First-principles data

| Crystal | Space group | Functional | Result |
|---|---|---|---|
| ordered Sn0.75Ge0.25O2 | Immm, no. 71 | DFT (r2SCAN) | fixed-lattice dE_VBM/dT at room temperature 0.23 meV/K; zero-point shift ΔE_VBM without lattice expansion 207 meV; valence band edge shift at room temperature (fixed lattice) 240 meV |
| chalcopyrite AGS | I-42d, no. 122 | DFT (r2SCAN) | fixed-lattice dE_VBM/dT at room temperature 0.02 meV/K; zero-point shift ΔE_VBM without lattice expansion 42 meV; valence band edge shift at room temperature (fixed lattice) 32 meV |
| TlDyP2Se6 | P21, no. 4 | DFT (r2SCAN) | fixed-lattice dE_VBM/dT at room temperature 0.31 meV/K; zero-point shift ΔE_VBM without lattice expansion 44 meV; valence band edge shift at room temperature (fixed lattice) 117 meV |
| gallium sesquisulfide | Cm, no. 8 | DFT (r2SCAN) | temperature coefficient of the conduction band edge at room temperature (fixed lattice) -0.48 meV/K; conduction band edge shift due to zero-point motion in a fixed cell -91 meV; phonon-induced CBM shift at room temperature in a fixed cell -192 meV |
| zinc metatitanate | Cmc21, no. 36 | DFT (r2SCAN) | temperature coefficient of the conduction band edge at room temperature (fixed lattice) -0.38 meV/K; conduction band edge shift due to zero-point motion in a fixed cell -343 meV; phonon-induced CBM shift at room temperature in a fixed cell -399 meV |
| chalcopyrite silver aluminum diselenide | I-42d, no. 122 | DFT (r2SCAN) | fixed-lattice dE_VBM/dT at room temperature 0.12 meV/K; zero-point shift ΔE_VBM without lattice expansion 45 meV; valence band edge shift at room temperature (fixed lattice) 61 meV |
| 4H-ZnS | P63mc | DFT (r2SCAN) | temperature coefficient of the conduction band edge at room temperature (fixed lattice) -0.26 meV/K; conduction band edge shift due to zero-point motion in a fixed cell -51 meV; phonon-induced CBM shift at room temperature in a fixed cell -105 meV |
| 2H-MoSeS | P63mc | DFT (r2SCAN) | temperature coefficient of the conduction band edge at room temperature (fixed lattice) -0.17 meV/K; conduction band edge shift due to zero-point motion in a fixed cell -30 meV; phonon-induced CBM shift at room temperature in a fixed cell -62 meV |
| HgP2 | Pna21, no. 33 | DFT (r2SCAN) | temperature coefficient of the conduction band edge at room temperature (fixed lattice) -0.25 meV/K; conduction band edge shift due to zero-point motion in a fixed cell -42 meV; phonon-induced CBM shift at room temperature in a fixed cell -95 meV |